With r2SCAN+rVV10, we obtain for C4H8Cl3GaO (P21/m) an average Ga Bader charge of 1.72 e, an average H Bader charge of 0.06 e, an average C Bader charge of 0.19 e, an average O Bader charge of -1.12 e and an average Cl Bader charge of -0.60 e.
Calculations on RaMgCr2O8 (P-3m1) with r2SCAN yield an average Ra Bader charge of 1.74 e, an average Mg Bader charge of 1.78 e, an average Cr Bader charge of 2.21 e and an average O Bader charge of -0.99 e.
With r2SCAN, we obtain for the Sc-Nb-Fe compound ScNbFe4 (F-43m) an average Sc Bader charge of 1.49 e, an average Nb Bader charge of 0.72 e and an average Fe Bader charge of -0.55 e.
Calculations on Ni3MnSe8 (R-3m) with r2SCAN+rVV10 yield an average Ni Bader charge of 0.51 e, an average Mn Bader charge of 1.12 e and an average Se Bader charge of -0.33 e.
With r2SCAN+rVV10, we obtain for xenon fluoride nitrate (P21/c) an average Xe Bader charge of 1.17 e, an average N Bader charge of 0.89 e, an average O Bader charge of -0.49 e and an average F Bader charge of -0.60 e.
With r2SCAN+rVV10, we obtain for Sr5LaTe6 (C2/m) an average Sr Bader charge of 1.45 e, an average La Bader charge of 1.67 e and an average Te Bader charge of -1.49 e.
With r2SCAN, we obtain for nickel hydrogencyanamide (Pnnm) an average Ni Bader charge of 1.27 e, an average C Bader charge of 1.72 e, an average N Bader charge of -1.40 e and an average H Bader charge of 0.44 e.
With r2SCAN, we obtain for potassium ytterbium vanadium oxide (K3YbV2O8) (P-3m1) an average K Bader charge of 0.87 e, an average Yb Bader charge of 2.21 e, an average V Bader charge of 2.24 e and an average O Bader charge of -1.16 e.
With r2SCAN, we obtain for zirconium iridium selenide (Zr6IrSe2) (P-62m) an average Zr Bader charge of 0.99 e, an average Ir Bader charge of -2.65 e and an average Se Bader charge of -1.65 e.
With r2SCAN, we obtain for the Hf-Zr-Ni compound Hf3ZrNi2 (Fmm2) an average Hf Bader charge of 0.73 e, an average Zr Bader charge of 0.85 e and an average Ni Bader charge of -1.53 e.
With r2SCAN, we obtain for the Sr-Zn-Ga-Sn compound Sr2Zn3GaSn4 (P-4m2) an average Sr Bader charge of 1.42 e, an average Zn Bader charge of -0.15 e, an average Ga Bader charge of -0.17 e and an average Sn Bader charge of -0.56 e.
With r2SCAN, we obtain for SrCu5Si2 (Immm) an average Sr Bader charge of 1.37 e, an average Cu Bader charge of -0.19 e and an average Si Bader charge of -0.20 e.
With r2SCAN+rVV10, we obtain for C20H32O2Si4 (P-1) an average H Bader charge of 0.03 e, an average Si Bader charge of 3.05 e, an average C Bader charge of -0.48 e and an average O Bader charge of -1.70 e.
With r2SCAN, we obtain for HfAgZn11 (C2/m) an average Hf Bader charge of 1.47 e, an average Ag Bader charge of -0.56 e and an average Zn Bader charge of -0.08 e.
With r2SCAN, we obtain for Y2RuB10 (Pbam) an average Y Bader charge of 1.96 e, an average Ru Bader charge of -0.34 e and an average B Bader charge of -0.36 e.
Calculations on yttrium nickel telluride (Y4NiTe3) (Cmmm) with r2SCAN+rVV10 yield an average Y Bader charge of 1.65 e, an average Ni Bader charge of -2.22 e and an average Te Bader charge of -1.46 e.
Calculations on the Ba-Pt-Zn compound BaPt2Zn3 (P6/mmm) with r2SCAN yield an average Ba Bader charge of 1.22 e, an average Pt Bader charge of -1.04 e and an average Zn Bader charge of 0.28 e.
With r2SCAN, we obtain for samarium iron phosphide (SmFe4P12) (Im-3) an average Sm Bader charge of 1.73 e, an average Fe Bader charge of 0.27 e and an average P Bader charge of -0.24 e.
With r2SCAN, we obtain for the Nb-Pt-Al compound NbPt8Al2 (C2/m) an average Nb Bader charge of 1.73 e, an average Pt Bader charge of -0.77 e and an average Al Bader charge of 2.21 e.
With r2SCAN, we obtain for BaPdSn2Ge (I4mm) an average Ba Bader charge of 1.26 e, an average Pd Bader charge of -0.85 e, an average Sn Bader charge of 0.05 e and an average Ge Bader charge of -0.52 e.
Calculations on rubidium silver sulfide (RbAg5S3) (P-62c) with r2SCAN yield an average Rb Bader charge of 0.82 e, an average Ag Bader charge of 0.31 e and an average S Bader charge of -0.79 e.
With r2SCAN, we obtain for Tl2U3O8(IO3)4 (P-1) an average Tl Bader charge of 0.88 e, an average U Bader charge of 3.06 e, an average I Bader charge of 2.72 e and an average O Bader charge of -1.09 e.
Calculations on La2Mg4PdAg (Amm2) with r2SCAN yield an average La Bader charge of 1.14 e, an average Mg Bader charge of 0.89 e, an average Pd Bader charge of -3.13 e and an average Ag Bader charge of -2.71 e.
Calculations on the Ca-Mg-Ru compound CaMg2Ru (Cmcm) with r2SCAN yield an average Ca Bader charge of 1.27 e, an average Mg Bader charge of 1.18 e and an average Ru Bader charge of -3.62 e.